DFT results

monoclinic Pb2In(PO4)(P2O7) [P2_1/c] by r2SCAN + SOC => spin splitting ΔEVB 0.00 meV, valence-band spin-splitting strength αv 0.00 eV Å, magnitude of the conduction-band spin splitting 0.00 meV, conduction-band spin-splitting coefficient α 0.00 eV Å
monoclinic Sr3UN4 [P2/c] by r2SCAN + SOC => spin splitting ΔEVB 0.00 meV, valence-band spin-splitting strength αv 0.00 eV Å, magnitude of the conduction-band spin splitting 0.00 meV, conduction-band spin-splitting coefficient α 0.00 eV Å
Sr3OS2 [C2/c] by r2SCAN + SOC => spin splitting ΔEVB 0.00 meV, valence-band spin-splitting strength αv 0.00 eV Å, magnitude of the conduction-band spin splitting 0.00 meV, conduction-band spin-splitting coefficient α 0.00 eV Å
Mg3BeAl8O16 [P63mc] by r2SCAN + SOC => spin splitting ΔEVB 0.00 meV, magnitude of the conduction-band spin splitting 0.00 meV
monoclinic AgBi3O6 [P2_1/c] by r2SCAN + SOC => spin splitting ΔEVB 0.00 meV, valence-band spin-splitting strength αv 0.00 eV Å, magnitude of the conduction-band spin splitting 0.00 meV, conduction-band spin-splitting coefficient α 0.00 eV Å
orthorhombic Cd3PCl3 [Pnma] by r2SCAN + SOC => spin splitting ΔEVB 0.00 meV, valence-band spin-splitting strength αv 0.00 eV Å, magnitude of the conduction-band spin splitting 0.00 meV, conduction-band spin-splitting coefficient α 0.00 eV Å
rhombohedral (NH4)4Rh(NO3)Cl6 [R32] by r2SCAN + SOC => spin splitting ΔEVB 14 meV, valence-band spin-splitting strength αv 0.07 eV Å, magnitude of the conduction-band spin splitting 0.00 meV
orthorhombic Ag2BiAlSe4 [Pmn2_1] by r2SCAN + SOC => spin splitting ΔEVB 52 meV, valence-band spin-splitting strength αv 1.1 eV Å, magnitude of the conduction-band spin splitting 63 meV
triclinic C14H14ClNO6 [P-1] by r2SCAN + SOC => spin splitting ΔEVB 0.00 meV, valence-band spin-splitting strength αv 0.00 eV Å, magnitude of the conduction-band spin splitting 0.00 meV, conduction-band spin-splitting coefficient α 0.00 eV Å
Li2PbBeO4 [I-4] by r2SCAN + SOC => spin splitting ΔEVB 0.00 meV, magnitude of the conduction-band spin splitting 0.00 meV
orthorhombic NaCuHfSeS2 [Cmcm] by r2SCAN + SOC => spin splitting ΔEVB 0.00 meV, valence-band spin-splitting strength αv 0.00 eV Å, magnitude of the conduction-band spin splitting 0.00 meV, conduction-band spin-splitting coefficient α 0.00 eV Å
Bi2MgSnO6 [P21/c] by r2SCAN + SOC => spin splitting ΔEVB 0.00 meV, valence-band spin-splitting strength αv 0.00 eV Å, magnitude of the conduction-band spin splitting 0.00 meV, conduction-band spin-splitting coefficient α 0.00 eV Å
LiLaHf2N4 [Cmcm] by r2SCAN + SOC => spin splitting ΔEVB 0.00 meV, valence-band spin-splitting strength αv 0.00 eV Å, magnitude of the conduction-band spin splitting 0.00 meV, conduction-band spin-splitting coefficient α 0.00 eV Å
cubic LiScPtSi [F-43m] by r2SCAN + SOC => spin splitting ΔEVB 38 meV, magnitude of the conduction-band spin splitting 0.00 meV
Na2LiRhH6 [P-3m1] by r2SCAN + SOC => spin splitting ΔEVB 0.00 meV, valence-band spin-splitting strength αv 0.00 eV Å, magnitude of the conduction-band spin splitting 0.00 meV, conduction-band spin-splitting coefficient α 0.00 eV Å
orthorhombic Hg4As2O7 [Pnma] by r2SCAN + SOC => spin splitting ΔEVB 0.00 meV, valence-band spin-splitting strength αv 0.00 eV Å, magnitude of the conduction-band spin splitting 0.00 meV, conduction-band spin-splitting coefficient α 0.00 eV Å